Simulation summary

vdW-DF-C09 gives CaS2 (space group P-3m1) a volume of 22 Å³ per atom.

r2SCAN predicts that CdVO3Cl (space group Pnma) has a mean phonon frequency (Cd) of 113 cm-1, a mean phonon frequency (V) of 387 cm-1, a mean phonon frequency (O) of 432 cm-1 and a mean phonon frequency (Cl) of 162 cm-1.

r2SCAN predicts that Mg2ZrRh2 (space group Cmmm) has a unscreened plasma energy of free electrons of 3.82 eV, a least unscreened plasma energy over polarisations of 2.92 eV, a lowest plasmon of 10.64 eV, a plasmonic quality −ε1/ε2 at 633 nm of 0.31, a sunlight absorbed by an opaque piece of 41 % and a daylight through a 10 nm film of 32 %.

r2SCAN predicts that paradamite (Zn2(AsO4)(OH)) has a mean phonon frequency (Zn) of 173 cm-1, a mean phonon frequency (H) of 1695 cm-1, a mean phonon frequency (As) of 331 cm-1 and a mean phonon frequency (O) of 462 cm-1.

r2SCAN predicts that EuSi2 (space group I41/amd) has a field gradient Vzz (Eu) of -2.72 ×10²¹ V/m², a field gradient's asymmetry (Eu) of 0.01, a quadrupole coupling size (Eu) of 59.5 MHz, a highest NQR line (Eu) of 17.8 MHz, a field gradient Vzz (Si) of 3.16 ×10²¹ V/m² and a field gradient's asymmetry (Si) of 0.94.

HSE06 gives CaO3 (space group Aea2) a calculated band gap of 4.7 eV.

HSE06 predicts that BaSrGe (space group Pnma) has a calculated least direct gap of 0.34 eV, a calculated band gap with spin-orbit coupling of 0.34 eV and a calculated least direct gap with spin-orbit coupling of 0.34 eV.

r2SCAN+rVV10 gives K2NaHgCl5 (space group Cmc21) a formation energy of -1.8 eV per atom.

r2SCAN+DMFT at 600 K with a fixed double counting predicts that Ta6WMnFe8Sb8 (space group F-43m) (double counting: fixed, bands: r2scan, kelvin: 600) has a resistivity's change with a tenth of the assumed scattering rate of 32 %, a paramagnet's power factor at 600 K by DMFT of 0.6 μW/(cm K²) and a paramagnet's electronic thermal conductivity at 600 K by DMFT of 0.1 W/(m K).

r2SCAN predicts that Sc2Pd2Sn (space group R-3m) has an electrons per atom (filled shells, Sn 5p) of 3.3 and a band centre from the Fermi level (filled shells, Sn 5p) of -3.08 eV.

HSE06 predicts that a cadmium dopant on a boron site in hexagonal BN has a transition level above valence band (0/-1) of 2.44 eV and a transition level below conduction band (0/-1) of 3.07 eV.

r2SCAN+rVV10 predicts that SnSb2F8 (space group C2/m) has an electron mass (at 20° from [101]) of 0.87 m_e, an electron mass (along b) of 1.3 m_e and an electron mass (at 24° from [10−1]) of 8.1 m_e.

r2SCAN+rVV10 gives K5AgP2 (space group P63/mmc) an energy above hull of 3 meV/atom, a cohesive energy of 2.26 eV/atom and a density of 2.37 g/cm³.

r2SCAN with HSE06 band edges predicts that Nb/a-Al2O3 (remark: a learned potential made the glass; doubtful) has a hole barrier of 4.45 eV.

r2SCAN+rVV10 predicts that a hexagonal MoTe2 (0001)/NiF2 (100) stack has a work of separation of 0.30 J/m², a shortest distance across of 3.26 Å and an interface dipole of -0.43 eV.

As measured, ErMnO3 (hexagonal) has a static permittivity of 15 (single crystal, along c, approximate intrinsic bulk value, 1 Hz to 1 MHz, interface contribution excluded, dielectric spectroscopy). r2SCAN+U and HSE06 gives ErMnO3 (space group Pnma) a static dielectric constant of 17.